Calculated properties

Nb2FeIn (P4/mmm, #123) was studied in DFT (r2SCAN), where its calculated band gap equals 0.00 eV.
BaGa3Ge (I4mm) was studied in DFT (r2SCAN), where its λ at the reflectance dip equals 720 nm and its minimum reflectance of the dip equals 56 %.
Within r2SCAN+U, SrNi(SeO4)2 (R-3, #148) (remark: the magnetic order is undecided) is found to have a largest site-resolved magnetic moment of 1.73 μ_B, a saturation magnetization of 0.15 T and an E(lowest non-FM order) − E(FM) of 0.0 meV per magnetic atom.
amorphous In42Sn27Ge18Zr13 oxide was studied in r2SCAN+rVV10 (remark: a learned potential made the glass), where its high-frequency relative permittivity (ε∞) equals 4.13 and its relative permittivity εr (static) equals 16.3.
the SrLa4Si3O13 (0001) surface (P-3, #147) was studied in DFT (r2SCAN), where its γ_surf equals 0.85 J m⁻².
Within DFT-PBEsol, YScFe2CGe2 (Cm) is found to have a cell length a of 10.37 Å, a unit-cell edge length b of 3.860 Å, a cell length c of 6.573 Å, a volumetric mass density of 6.456 g/cm³, an average nearest-neighbour interatomic distance of 2.121 Å and an interaxial angle β in the conventional cell of 128.0 degrees.
Within HSE06 with r2SCAN's spin-orbit shift, a bilayer with SnSe2 on top of BiITe is found to have a calculated bandgap of BiITe of 1.17 eV and a calculated bandgap of SnSe2 of 1.45 eV.
Within DD-RSH-CAM, antisite Si on the Al sublattice in ABW-type RbAlSiO4 (remark: further charges may be stable) is found to have an E(1+/1-) - E_VBM of 8.40 eV and an E_CBM - E(1+/1-) of 0.79 eV.
Ge2V2O7 (C2/c, #15) (at T = 300 K) was studied in r2SCAN+U, where its frequency ω at which the normalized cumulative κL of 100 nm grains reaches 50% equals 69 cm-1 and its frequency ω at which the normalized cumulative κL of 100 nm grains reaches 90% equals 254 cm-1.
Within DFT (r2SCAN), PdCu6 (R-3m, #166) is found to have a palladium 4d occupation number per atom of 9.5, a mean energy of the filled palladium 4d states measured from the Fermi level of -3.19 eV, a copper 3d occupation number per atom of 9.8 and a mean energy of the filled copper 3d states measured from the Fermi level of -2.80 eV.
Within DFT-PBEsol, Li2TiN2 (P-3m1) (+2.4% uniaxial strain along [1-100]) (remark: doubtful: two programs disagree under PBEsol) is found to have a static εr of 264.2.
Mg4InSn4 (I4/m, #87) was studied in DFT (r2SCAN), where its minimum Mg–Sn interatomic distance equals 3.03 Å and its minimum Mg–In interatomic distance equals 3.12 Å.